We ran HSE06, as a correction to r2SCAN+rVV10 on the (11-20) surface of CdAl4Sb4S [R3m] and found that its surface IP (HSE06) is 5.20 eV and its surface electron affinity (EA) from the HSE06 hybrid functional is 3.85 eV. We ran r2SCAN+rVV10 on Tl3La2US6 [C2/m] and found that its magnetic moment per atom is 0.00 μ_B/atom. We ran r2SCAN+rVV10 on Sc5SiSe4 [I4/m] and found that its elongation of the crystal's equilibrium form is 1, its flatness of the minimum-surface-energy crystal shape is 1, its Wulff-averaged surface energy is 0.80 J m⁻², its formation energy ΔE_f for a 5 nm crystallite is -1.548 eV atom⁻¹, its equilibrium morphology sphericity is 0.84 and its relative area of the {001} form in the equilibrium morphology is 35 %. When Bi3Tl [R-3m] is calculated with r2SCAN+rVV10, the V/N is 32.8 Å³/atom. We ran r2SCAN+rVV10 on Zn2C [Pn-3m] and found that its heat of formation is 0.57 eV atom⁻¹. We ran r2SCAN+rVV10 with HSE06 band edges on P4/nmm Ta2Se(001) on F-43m CdTe(100) (remark: this method failed a lab check: a barrier's change between two metals on one substrate) and found that its Schottky barrier height for electrons is 0.189 eV and its Schottky barrier height for holes is 1.10 eV. When GaBa2F8 [P-1] is calculated with DFT (r2SCAN) (remark: has imaginary modes), the softest phonon mode frequency (negative if unstable) is -51 cm^-1. When PtEuH6 [R-3m] is calculated with DFT (r2SCAN), the imaginary part of the interband dielectric function at 0.5 eV is 5.0, the imaginary part of the interband dielectric function at 0.75 eV is 3.8, the imaginary part of the interband dielectric function at 1 eV is 3.3, the imaginary part of the interband dielectric function at 1.25 eV is 2.6, the imaginary part of the interband dielectric function at 1.5 eV is 1.7 and the imaginary part of the interband dielectric function at 2 eV is 0.69.